Simulation summary

Q: What does PET-MAD-S 1.6 (machine-learned potential) give for hexagonal close-packed iridium?
A: The cell volume V is 28.71 Å³, the number of atoms in the cell is 2 and the volume per atom is 14.36 Å³.

Q: What does r²SCAN+U+rVV10 give for CoC8O4F4·4H2O (space group P-1, triclinic)?
A: The cell volume is 268.2 Å³ and the number of formula units Z is 1.